{"compound": "amorphous In₁₈Ge₂₇Se₅₅", "method": "r²SCAN with HSE06's shift", "remark": "a learned potential made the glass", "optical constant n at 1550 nm": 3.167}
{"compound": "La2MgGeO6", "space_group": "R-3", "system": "(10-14) surface, ending in O over O and La2MgGeO2, from the bulk band edges", "method": "r2SCAN", "surface EA [eV]": 1.8}